First-principles data

compound	space group	case	theory	remark	substitutional energy [eV]
CdC2O4	P21/c	Si substituting for C, 1 in 8	MACE-MPA-0 (machine-learned potential)	-	-1.19
Al<sub>4</sub>In<sub>2</sub>N<sub>3</sub>P<sub>3</sub>	P1	Cd on the In site (site 1 of 2), 1 of 4 replaced	HSE06	-	0.27
ZnAuLa<sub>2</sub>Si<sub>2</sub>	P-6m2	K on the La site, 1 of 8 replaced	PBEsol	-	2.33
Mg2Cd5STe6	Cm	Br substituting for Te (site 5 of 6), 1 in 12	HSE06	-	0.73
Pt<sub>2</sub>Ta	I4/mmm	Al on the Pt site, 1 of 18 replaced	r2SCAN	-	0.13
MoTaN	P4/nmm	Nb on the Ta site, 1 of 8 replaced	HSE06	-	-0.05
KTe<sub>3</sub>O<sub>6</sub>F	R-3	Sr on the K site, 1 of 4 replaced	PBEsol	-	-0.76
RuO2	P42/mnm	Se substituting for O, 1 in 16	HSE06	doubtful: it includes the strain energy of another functional's geometry	4.11
VMo3	Fm-3m	Ti substituting for V, 1 in 8	SevenNet-0 (machine-learned potential)	-	-0.22
YBiO3	C2/c	Zr substituting for Bi, 1 in 8	HSE06	-	-4.13
chalcopyrite MgSiAs<sub>2</sub>	I-42d	Nb on the Mg site, 1 of 16 replaced	r2SCAN	doubtful	2.80
Sn<sub>2</sub>Si<sub>5</sub>	P1	P on the Si site (site 7 of 10), 1 of 20 replaced	HSE06	-	0.53